First-principles data

Calculations on Na2Zn(SO4)2·4H2O (space group P21/c) with r²SCAN yield a conventional cell volume (50 atoms) of 489.0 Å³ and a volume per atom of 9.780 Å³.

With rev-vdW-DF2, we obtain for SbO2(NO3) (space group P21/c) a conventional cell volume of 379.4 Å³ and a number of atoms in the cell of 28.

With r²SCAN, we obtain for CrNi4Rh (space group P-1) a conventional cell volume of 139.0 Å³ and a number of formula units Z of 2.

Calculations on S1 Ti1 (space group P-6m2) with LDA yield a conventional cell volume (Z = 1) of 27.97 Å³.

With GGA-PBEsol, we obtain for Co1 Ga1 Mo4 S1 Se7 (space group R3m) a conventional cell volume (hexagonal axes, Z = 3) of 813.2 Å³ and a volume per atom of 19.36 Å³.

Calculations on In1 Mn1 Si1 (space group Pnma) with r²SCAN yield a conventional cell volume of 212.9 Å³ and a number of formula units Z of 4.

Calculations on Ga2 La1 Lu1 O6 (space group I-42m) with r2SCAN+rVV10 yield a conventional cell volume of 222.1 Å³ and a number of formula units Z of 2.

Calculations on Cu1 Hf2 Zr1 (space group P4/mmm) with GGA-PBEsol yield a conventional cell volume of 76.28 Å³ and a number of formula units Z of 1.

Calculations on Sr3CaH6F2 (space group F-43m) with r²SCAN yield a conventional cell volume of 1505 Å³ and a number of atoms in the cell of 96.

Calculations on Fe1 Ga1 (space group P6/mmm) with MACE-MPA-0 (machine-learned potential) yield a conventional cell volume (6 atoms) of 90.92 Å³.

With LDA, we obtain for N4 Sc2 Ti3 (space group P-3m1) a conventional cell volume (9 atoms) of 96.34 Å³.

Calculations on zinc-blende GaSb (space group F-43m) with PET-OMat-S (machine-learned potential) yield a conventional cell volume (Z = 4) of 240.1 Å³.

With HSE06+D3, we obtain for Cu3 Pd1 Sb1 Se5 (space group P2₁/m) a conventional cell volume (20 atoms) of 411.2 Å³ and a volume per atom of 20.56 Å³.

Calculations on La4PdPSe2 (space group P2/m) with MS1 yield a conventional cell volume of 226.3 Å³ and a number of formula units Z of 1.

Calculations on Cl (space group Cmce) with r2SCAN+D3(BJ) yield a conventional cell volume (8 atoms) of 208.0 Å³ and a volume per atom of 26.00 Å³.

Calculations on Ge1 S1 (space group P2₁3) with HSE yield a conventional cell volume (8 atoms) of 184.7 Å³.